DFT results

Within DFT-r2SCAN, Ni5SbP [P4/mmm, no. 123] is found to have a 3p orbital population per P atom (occupied states) of 3.9 and a phosphorus 3p band centre (filled states only, Fermi level at zero) of -5.88 eV.
NaSbN2 [I-42d, no. 122] was studied in diffusion Monte Carlo on cohesion (with LDA's fixed nodes, against r2SCAN), where its diffusion Monte Carlo correction to the cohesive energy equals 0.15 eV atom⁻¹.
2H-ZnS was studied in DD-PBE0, where its calculated band gap E_g equals 3.48 eV. When ZnS (P63mc) is measured, the band gap is 3.91 eV (2H, 2 K, gap at Gamma).
Cu3Ti(PO4)4 [Pm, no. 6] was studied in DFT-r2SCAN, where its G equals 28.0 GPa, its E equals 69.6 GPa, its Poisson's ratio ν equals 0.24, its density ρ equals 3.48 g/cc, its bulk modulus of elasticity equals 37.5 GPa and its universal anisotropy index A^U equals 11.
C12H14CdN4O6 [P-1, no. 2] was studied in r2SCAN+rVV10, where its nearest-neighbour O–H distance equals 0.99 Å, its nearest-neighbour C–H distance equals 1.08 Å, its nearest-neighbour C–O distance equals 1.25 Å, its nearest-neighbour C–N distance equals 1.32 Å and its nearest-neighbour Cd–O distance equals 2.25 Å.
CeEuN2 [R-3m] was studied in DFT-HSE06, where its calculated single-spin-channel band gap equals 1.89 eV.
Zr2ScN [P63/mmc] was studied in SevenNet-0 (machine-learned potential), where its compression modulus equals 94 GPa.
Fr3K2AgSb2 [R-3m, no. 166] was studied in r2SCAN+rVV10 shifted to the HSE06 gap, where its long-wavelength refractive index equals 2.68, its optical dielectric constant equals 7.17, its index of refraction at 589 nm equals 3.77, its long-wavelength Δn equals 0.279, its double refraction for 589 nm light equals 0.609 and its direct absorption onset at α = 1 μm⁻¹ equals 1.76 eV.
Within DFT-r2SCAN, a (101) slab of Ruddlesden-Popper Ba2ZrO4 (top layer a half-occupied layer of O, then Ba, from the bulk band edges) is found to have a VBM depth below vacuum of 4.32 eV.
Ca2Fe3O8 [P-1, no. 2] was studied in r2SCAN+U, where its largest local spin moment inside an integration sphere equals 3.32 μB.
Cu2ZnO4 [I4_1/amd, no. 141] was studied in r2SCAN + SOC (remark: The undoped crystal's own electrons and holes change the coefficient by 10 μV/K or more up to 10¹⁹ per cm³ at 600 K and up to 10²⁰ at 900 K, and the second set's often at heavier doping and lower temperature too. Those values, of which some even have their sign reversed, hang on the gap, and on giving electrons and holes the same relaxation time. r2SCAN usually makes a gap too narrow. HSE06 gives these bands a gap of 2.26 eV), where its thermopower of the undoped material at 300 K assuming DOS-proportional scattering equals -718 μV K⁻¹, its thermopower of the undoped material at 600 K assuming DOS-proportional scattering equals -456 μV K⁻¹ and its thermopower of the undoped material at 900 K assuming DOS-proportional scattering equals -331 μV K⁻¹.
In2GaSe3 [C2/m, no. 12] was studied in r2SCAN+D3(BJ), where its cell volume per atom equals 27.8 Å3/atom.
Within DFT (LDA), HgZn2Te3 [Imm2, no. 44] is found to have a m_h* (harmonic average over directions) of 0.116 m_e, a G_H of 21.81 GPa, a polycrystalline Young's modulus (Hill) of 57.42 GPa, a ν_H of 0.316 and a polycrystalline longitudinal elastic wave velocity v_l of 3.469 km s⁻¹.
B vacancy in Cu2B2SeS3 [C2] (in the growth that favours it most) was studied in r2SCAN with HSE06 band edges, where its defect formation energy at the valence band maximum (q = -2) equals 4.05 eV and its defect formation energy at the valence band maximum (q = -3) equals 5.02 eV.
Pt8Ga2Si [C2/m] was studied in DFT-r2SCAN, where its volume-specific absorption cross-section σ_abs/V of a small sphere in H₂O (400–700 nm) equals 15 μm²/μm³ and its volume-specific absorption cross-section σ_abs/V of a small sphere in H₂O (700–1350 nm) equals 4.4 μm²/μm³.
Within DFT-PBEsol, Ag8Cu [C2/m] is found to have a calculated band gap E_g of 0.00 eV.
Within PET-OMat-S (machine-learned potential), TaNb [P21/m] (remark: without LO-TO splitting) is found to have an ω_max(Γ) of 183 cm^-1.
Within r2SCAN+D3(BJ), the (100) surface of In3Al2N2P3 [Imm2] (5.6 Å film) is found to have a conduction band minimum below the vacuum level of 4.44 eV.
SrCo2SbN [Cmcm, no. 63] was studied in r2SCAN + SOC, where its μ_orb of Co (spins ∥ c) equals 0.085 μB.
WTiSe3Te [P3m1] (-3% biaxial strain in the (0001) plane) was studied in rVV10, where its cell volume per atom equals 22.2 Å3/atom.
Within DFT-r2SCAN, TaPd9In2 [P4/mmm] is found to have a ⟨q_Bader⟩(Ta) of 1.65 e, a ⟨q_Bader⟩(Pd) of -0.36 e and a ⟨q_Bader⟩(In) of 0.81 e.
Ba2NBr [R-3m] was studied in r2SCAN + SOC (remark: The undoped crystal's own electrons and holes change the coefficient by 10 μV/K or more up to 10¹⁸ per cm³ at 900 K, and the second set's often at heavier doping and lower temperature too. Those values hang on the gap, and on giving electrons and holes the same relaxation time. r2SCAN usually makes a gap too narrow. HSE06 gives these bands a gap of 1.90 eV), where its intrinsic carrier concentration n_i at T = 900 K equals 2e+17 cm⁻³.
BiCuF6 [Fm-3m, no. 225] was studied in r2SCAN+U, where its energy above the convex hull equals 53 meV atom⁻¹, its density ρ equals 4.62 g/cc and its formation energy per atom including spin-orbit coupling equals -1.977 eV atom⁻¹.
Cd2SiTe4 [I-42m, no. 121] was studied in MACE-MPA-0 (machine-learned potential), where its cell volume per atom equals 36.0 Å3/atom.
Ca2Ru2Zn [Immm, no. 71] was studied in DFT-r2SCAN, where its cell volume per atom equals 20.6 Å3/atom.
In2Ga2N3As [Pm, no. 6] was studied in r2SCAN-L, where its calculated band gap E_g equals 0.00 eV.
LaNiSi [P-6m2] was studied in DFT-r2SCAN, where its nearest-neighbour Ni–Si distance equals 2.33 Å and its nearest-neighbour La–Ni distance equals 3.20 Å.
Within DFT-r2SCAN, NiRhPt2 [Cmmm, no. 65] is found to have an ε_2^inter(3 eV) of 11 and an ε_2^inter(5 eV) of 5.0.
Within DFT-HSE06, the (001) surface of beta-MgMoO4 [C2/m] (ending in 2 O over Mg (out of MgO) and 2 O, from the bulk band edges) is found to have a conduction band minimum below the vacuum level of 3.50 eV.
A dilute solid solution of gold in Sc3CoGa5 [P-62m, no. 189] was studied in DFT-r2SCAN (remark: it replaces Co), where its enthalpy of solution at saturation equals -0.57 eV and its solute misfit volume equals 9.5 Å³ per solute atom.
The Cl_{S} defect in InSbS [C2/m, no. 12] was studied in r2SCAN+rVV10 with HSE06 band edges (remark: further charges may be stable), where its 300 K emission peak width (FWHM) for capture of a VBM hole by the -1 charge state equals 0.28 eV.
Within r2SCAN+rVV10, Rb3Ho2BiS6 [C2/m, no. 12] is found to have an energy spacing of the two uppermost valence bands of 0.28 eV.